tetragonal MgH2, pressure: 1.5 GPa by PBEsol (remark: doubtful) → average linear CTE at 300 K 2.407 ppm/K, basal-plane linear expansion coefficient α⊥ at 300 K 0.317 ppm/K, CTE ∥ c at 300 K 6.586 ppm/K, Grüneisen γ(300 K) 0.199